Simulation summary

rhombohedral Sb (R-3m), +0.5% uniaxial strain along [1-100]
functional: LDA (VWN)
calculated band gap E_g: 0.0 eV
measured: unstrained Sb (amorphous): band gap 0.1 eV